Simulation summary

orthorhombic MoW3Se8 (Imm2) by PET-OMat-S+D3(BJ) (machine-learned potential) -> unit cell volume 478.6 Å³, number of formula units Z 2, volume per atom 19.94 Å³
orthorhombic CI3F (Pnma) by rVV10 -> unit cell volume (20 atoms) 615.1 Å³
γ-trisilicon tetranitride by hybrid DFT (HSE06) -> conventional cell volume (56 atoms) 458.6 Å³
LuHfO2N (P21/m) by hybrid DFT (HSE06) -> conventional cell volume 126.8 Å³, number of formula units Z 2
Rb2PdTe3O12 (R-3m) by DFT (r2SCAN) -> volume of the unit cell (hexagonal axes, 54 atoms) 773.8 Å³
hexagonal molybdic anhydride (MoO3) (P6/mmm) by SCAN+rVV10 -> volume of the conventional unit cell (4 atoms) 42.11 Å³, volume per atom 10.53 Å³
Pd2NiB3 (Cmcm) by DFT-PBEsol -> unit-cell volume 225.6 Å³, number of atoms in the cell 24, volume per atom 9.399 Å³
Th(AsO4)Cl (P4/nmm) by DFT (r2SCAN) -> unit cell volume 291.6 Å³, number of formula units Z 2
cubic PdLiNa2H6 (Fm-3m) by DFT (r2SCAN) -> cell volume V 389.2 Å³, number of atoms in the cell 40
Rb2SbBrCl4 (P1) by r2SCAN+rVV10 -> unit-cell volume (Z = 1) 253.0 Å³
Ti2PdZn (I4/mmm) by vdW-DF3-opt1 -> conventional cell volume 119.0 Å³, number of atoms in the cell 8, volume per atom 14.88 Å³
hexagonal PdSrSb (P63/mmc) by PET-OMAD-S (machine-learned potential) -> unit-cell volume (6 atoms) 159.5 Å³
tetragonal Al2PtCo2 (I4/mmm) by DFT-PBE -> volume of the unit cell (Z = 2) 128.3 Å³
hcp zinc metal by PET-OMat-S (machine-learned potential) -> unit-cell volume 30.13 Å³, number of atoms in the cell 2
TaHfC2 (P-6m2) by DFT (r2SCAN) -> unit cell volume 149.5 Å³, number of formula units Z 3
LiH (Fm-3m) by revPBE -> conventional cell volume (8 atoms) 67.04 Å³, volume per atom 8.380 Å³